DFT results

Calculations on Co3NiCu3 (I4mm, tetragonal) with PET-OMat-S (machine-learned potential) yield a unit-cell volume of 157.6 Å³ and a number of formula units Z of 2.
With AM05+U, we obtain for cubic Laves phase LaIr2 a volume of the conventional unit cell (24 atoms) of 443.4 Å³.